Task: estimate the vdW-DF-cx result for TiTa2S6 in P-31m.
Answer: unit-cell volume 168.0 Å³, number of formula units Z 1 and volume per atom 18.67 Å³

Task: estimate the r²SCAN result for K$_2$COS$_2$·2H$_2$O in C2.
Answer: unit-cell volume 384.5 Å³ and number of atoms in the cell 24

Task: estimate the PBE result for LaNi$_4$B$_4$ (lanthanum nickel boride) in P4$_2$/n.
Answer: unit-cell volume (Z = 2) 198.5 Å³

Task: estimate the MACE-MPA-0 (machine-learned potential) result for MgIn$_2$GeO$_6$ in P$\bar{6}$m2.
Answer: unit-cell volume 123.2 Å³ and number of formula units Z 1

Q: What does r²SCAN give for La2GdO3 in Immm?
A: The unit-cell volume (Z = 2) is 194.3 Å³ and the volume per atom is 16.19 Å³.

Q: What does r²SCAN give for Ni5Cu in P4/mmm?
A: The unit-cell volume (Z = 1) is 63.91 Å³.

Q: What does OFR2 give for GaAlNAs in P3m1?
A: The unit-cell volume is 65.88 Å³ and the number of formula units Z is 1.

Q: What does optB88-vdW give for intermetallic TaAu$_2$ in I4/mmm?
A: The unit-cell volume is 105.8 Å³ and the number of formula units Z is 2.